Computed values

Compound; Symmetry; Functional; Result
La2Lu2Si2O; I4/mmm, #139; DFT-PBEsol; unit cell volume (14 atoms) 312.0 Å³
CaF2; Fm-3m; hybrid DFT (HSE06); "volume of the conventional unit cell 164.3 Å³; number of atoms in the cell 12"
half-Heusler TiPtSn; -; DFT (r2SCAN); "unit cell volume (Z = 4) 237.1 Å³; volume per atom 19.76 Å³"
ZrNbP; Pnma, #62; DFT-PBE; unit cell volume (Z = 4) 205.7 Å³
PdNiGe; P4/nmm, #129; HISS; cell volume V (Z = 2) 79.15 Å³
YScGa2N4; P2/m, #10; SevenNet-l3i5 (machine-learned potential); "unit cell volume 92.34 Å³; number of atoms in the cell 8"
ErPt2B2C; I4/mmm, #139; DFT (r2SCAN); "volume of the conventional unit cell 152.5 Å³; number of formula units Z 2; volume per atom 12.71 Å³"
rock-salt NaF; Fm-3m; DFT-PBEsol; "volume of the unit cell 99.14 Å³; number of atoms in the cell 8"
RuIrGe; P63/mmc, #194; PET-MAD-S 1.6 (machine-learned potential); "unit cell volume (6 atoms) 84.78 Å³; volume per atom 14.13 Å³"
Ga8Se7S; P3m1; DFT (LDA); cell volume V (16 atoms) 372.9 Å³
lanthanum sulfide chloride; P4/nmm, #129; PET-OMat-S (machine-learned potential); "volume of the conventional unit cell (6 atoms) 143.6 Å³; volume per atom 23.93 Å³"
Pt3CoCu6Al2; Cm, #8; SevenNet-0 (machine-learned potential); unit cell volume (24 atoms) 318.1 Å³